orthorhombic Mg2SnZnO4 (Pmm2) by HSE06 => calculated band gap 1.73 eV
orthorhombic La3RhSn (Amm2) by r2SCAN => mean Bader charge (La) 1.18 e, mean Bader charge (Rh) -1.62 e, mean Bader charge (Sn) -1.91 e